Simulation summary

tetragonal HfTiZn₂ (space group P4mm, tetragonal) by PET-MAD-S 1.6 (machine-learned potential) → cell volume V 67.28 Å³, number of formula units Z 1
green phase BaSm₂CuO₅ by r2SCAN meta-GGA → conventional cell volume 519.5 Å³, number of formula units Z 4, volume per atom 14.43 Å³
cubic Sc₄PtGa₁₂ (space group Im3̄m, cubic) by r2SCAN meta-GGA → unit cell volume 578.7 Å³, number of atoms in the cell 34
ZrReSn2S8 (space group C2/m) by PET-MAD-S 1.6 (machine-learned potential) → unit cell volume (Z = 2) 555.4 Å³
trigonal Na₂LiSi₂B₆ (space group P3̄m1, trigonal) by r2SCAN meta-GGA → cell volume 287.8 Å³, number of atoms in the cell 22
rhombohedral ordered Sc₀.₂In₀.₄Al₀.₄N (space group R3m, rhombohedral) by DFT (PBEsol) → volume of the unit cell (hexagonal axes) 791.7 Å³, number of atoms in the cell 60
RbI (space group F-43m) by PET-OMAD-S (machine-learned potential) → unit-cell volume (Z = 4) 544.4 Å³, volume per atom 68.05 Å³
tetragonal CsNaPdH₂ (space group I4mm, tetragonal) by MACE-MPA-0 (machine-learned potential) → unit cell volume (Z = 2) 227.8 Å³